DFT results

* NiAg2CuSn4 (#12): r2SCAN meta-GGA ΔEf -0.01 eV/atom
* CaCuScS3 (Pnma): r2SCAN meta-GGA ΔEf -1.76 eV/atom